[DFT (r2SCAN)] LuBi2O4I (space group P4/mmm), at 300 K: a-axis lattice thermal conductivity of a single 100 nm grain = 5.1 W m-1 K-1, grain-interior phonon thermal conductivity parallel to b at 100 nm grain size = 5.1 W m-1 K-1, lattice thermal conductivity κL of an individual 100 nm crystallite along the c axis = 0.78 W m-1 K-1
[r²SCAN with HSE06 band edges] ordered In0.5Al0.5P (space group I-42d), C at the P position: (0/-1) charge transition level above the VBM = 0.05 eV, (0/-1) charge transition level below the CBM = 2.30 eV
[r²SCAN shifted to the HSE06 gap] PbZnBP2O9 (space group P-1): calculated offset of the absorption onset above the band gap = 0.08 eV, lowest photon energy with direct absorption coefficient α_dir ≥ 10 μm⁻¹ = 7.00 eV, direct absorption coefficient at 589 nm = 0.00 per μm, ideal PCE at 0.5 μm absorber thickness (direct transitions only) = 8.7 %
[MS-B86bl] BaSrScTiO6 (space group F-43m): calculated bandgap = 0.00 eV
[DFT (r2SCAN)] K2AgAuF6 (space group I4/mmm): energy above the ground-state hull = 67 meV/atom, atomization energy per atom = 3.27 eV/atom, ρ = 4.71 g cm⁻³, spin-orbit-corrected formation energy per atom = -1.946 eV/atom
[r²SCAN+rVV10 and r²SCAN] K2NaInP2 (space group Ibam): αe = 0.790, binding energy of the electron polaron = 23 meV, electron polaron mass = 0.22 m_0, Frohlich coupling strength for holes = 2.47, Eb (hole polaron) = 73 meV, effective LO phonon energy ħω_LO = 29 meV
[DFT (r2SCAN)] Au3Bi (space group P63/mmc): 450 nm reflectance = 59 %, 550 nm reflectance = 63 %, 633 nm reflectance = 69 %, 650 nm reflectance = 68 %
[r²SCAN+rVV10] HgGeS (space group Pmn21): formation energy from the elements = -0.14 eV/atom